Simulation summary

crystal  theory  remark  result
Ba2ZnAs2(010) (Ibam)/MgWO4(010) (P2/c) heterojunction  r²SCAN+rVV10 with HSE06 band edges  -  valence band offset ΔEv (positive if lower in MgWO4) 4.19 eV; conduction band offset ΔEc (positive if lower in MgWO4) 0.498 eV
LaCuO2(01-12) (R-3m)/YCuO2(11-22) (P63/mmc) heterojunction, fit 2  r²SCAN+rVV10 with HSE06 band edges  -  valence band offset ΔEv (positive if lower in YCuO2) -0.533 eV; conduction band offset ΔEc (positive if lower in YCuO2) -0.645 eV
BeSe(110) (F-43m)/Ba3MgNb2O9(11-20) (P-3m1) heterojunction  r²SCAN+rVV10 with HSE06 band edges  -  valence band offset ΔEv (positive if lower in Ba3MgNb2O9) 2.18 eV; conduction band offset ΔEc (positive if lower in Ba3MgNb2O9) 1.26 eV
ZnGa2S4(100) (I-4)/WO3(001) (P4/nmm) heterojunction  r²SCAN+rVV10 with HSE06 band edges  -  valence band offset ΔEv (positive if lower in WO3) -0.61 eV; conduction band offset ΔEc (positive if lower in WO3) 1.30 eV
P-4m2 HgCdTe2(100) [zincblende (110)] on Pnma GeSe(100)  r²SCAN+rVV10 with HSE06 band edges  -  valence band offset ΔEv (positive if lower in GeSe) -0.28 eV; conduction band offset ΔEc (positive if lower in GeSe) -1.18 eV
Pb3O4(100) (Pbam)/SnO2(110) (P42/mnm) heterojunction  r²SCAN+rVV10 with HSE06 band edges  -  valence band offset ΔEv (positive if lower in SnO2) 1.80 eV; conduction band offset ΔEc (positive if lower in SnO2) 0.69 eV
LiBr(110) (Fm-3m)/Gd2O3(110) (Ia-3) heterojunction  r²SCAN+rVV10 with HSE06 band edges  4f levels left out  valence band offset ΔEv (positive if lower in Gd2O3) 1.30 eV; conduction band offset ΔEc (positive if lower in Gd2O3) 2.04 eV
GaBO3(10-14) (R-3c)/BAs(110) (F-43m) heterojunction  r²SCAN+rVV10 with HSE06 band edges  -  valence band offset ΔEv (positive if lower in BAs) -4.23 eV; conduction band offset ΔEc (positive if lower in BAs) 0.32 eV
Ba3P2O8(0001) (R-3m)/Sr3V2O8(0001) (R-3m) heterojunction  r²SCAN+rVV10 with HSE06 band edges  -  valence band offset ΔEv (positive if lower in Sr3V2O8) -0.191 eV; conduction band offset ΔEc (positive if lower in Sr3V2O8) 1.63 eV
SnS(100) (Pnma)/LiZnP(110) (F-43m) heterojunction  r²SCAN+rVV10 with HSE06 band edges  -  valence band offset ΔEv (positive if lower in LiZnP) -0.214 eV; conduction band offset ΔEc (positive if lower in LiZnP) -0.837 eV
Ge(100) (Fd-3m)/Sr3Ti2O7(001) (I4/mmm) heterojunction  r²SCAN+rVV10 with HSE06 band edges  -  valence band offset ΔEv (positive if lower in Sr3Ti2O7) 3.58 eV; conduction band offset ΔEc (positive if lower in Sr3Ti2O7) 0.80 eV
I4/mmm Sr2TiO4(110) on P2/c MgWO4(010)  r²SCAN+rVV10 with HSE06 band edges  -  valence band offset ΔEv (positive if lower in MgWO4) 0.917 eV; conduction band offset ΔEc (positive if lower in MgWO4) -0.362 eV
MgO(100) (Fm-3m)/Cu2O(110) (Pn-3m) heterojunction  r²SCAN+rVV10 with HSE06 band edges  -  valence band offset ΔEv (positive if lower in Cu2O) -1.13 eV; conduction band offset ΔEc (positive if lower in Cu2O) 3.61 eV
BeS(110) (F-43m)/CaO(100) (Fm-3m) heterojunction, fit 2  r²SCAN+rVV10 with HSE06 band edges  -  valence band offset ΔEv (positive if lower in CaO) 1.49 eV; conduction band offset ΔEc (positive if lower in CaO) 0.259 eV
I-42d ZnGeAs2(100) on I-42d MgSiAs2(100), fit 3  r²SCAN+rVV10  not checked against measurements  valence band offset ΔEv (positive if lower in MgSiAs2) 0.67 eV; conduction band offset ΔEc (positive if lower in MgSiAs2) -0.18 eV
Ba2BiSbO6(10-11) (R-3)/MgGeP2(100) (I-42d) heterojunction  r²SCAN+rVV10 with HSE06 band edges  -  valence band offset ΔEv (positive if lower in MgGeP2) -0.47 eV
YPO4(100) (I41/amd)/La2O2Se(0001) (P-3m1) heterojunction  r²SCAN+rVV10 with HSE06 band edges  -  valence band offset ΔEv (positive if lower in La2O2Se) -2.95 eV; conduction band offset ΔEc (positive if lower in La2O2Se) 1.66 eV
Al2O3(01-12) (R-3c)/BeS(110) (F-43m) heterojunction  r²SCAN+rVV10 with HSE06 band edges  -  valence band offset ΔEv (positive if lower in BeS) -2.96 eV; conduction band offset ΔEc (positive if lower in BeS) 1.15 eV
K2O(111) (Fm-3m)/Ag2ZnSnS4(001) (I-42m) heterojunction  r²SCAN+rVV10 with HSE06 band edges  -  valence band offset ΔEv (positive if lower in Ag2ZnSnS4) 0.549 eV; conduction band offset ΔEc (positive if lower in Ag2ZnSnS4) 2.44 eV
InGaO3(0001) (P63/mmc)/Ba3Nb2O8(0001) (R-3m) heterojunction  r²SCAN+rVV10 with HSE06 band edges  -  valence band offset ΔEv (positive if lower in Ba3Nb2O8) 0.38 eV; conduction band offset ΔEc (positive if lower in Ba3Nb2O8) -2.52 eV
La2Hf2O7(110) (Fd-3m)/MoO3(100) (Pnma) heterojunction  r²SCAN+rVV10 with HSE06 band edges  -  valence band offset ΔEv (positive if lower in MoO3) 1.90 eV; conduction band offset ΔEc (positive if lower in MoO3) 4.60 eV
GaO2H(100) (Pnma)/K2HgO2(001) (I4/mmm) heterojunction, fit 2  r²SCAN+rVV10 with HSE06 band edges  -  valence band offset ΔEv (positive if lower in K2HgO2) -2.50 eV; conduction band offset ΔEc (positive if lower in K2HgO2) -0.260 eV
Pbca PdS2(001) on P42/nmc ZrO2(001)  r²SCAN+rVV10 with HSE06 band edges  -  valence band offset ΔEv (positive if lower in ZrO2) 3.27 eV; conduction band offset ΔEc (positive if lower in ZrO2) -1.52 eV
InGaN2(100) (Pmc21) [wurtzite (11-20)]/Cu2ZnGeSe4(001) (I-42m) heterojunction  r²SCAN+rVV10 with HSE06 band edges  -  valence band offset ΔEv (positive if lower in Cu2ZnGeSe4) -0.18 eV; conduction band offset ΔEc (positive if lower in Cu2ZnGeSe4) 0.62 eV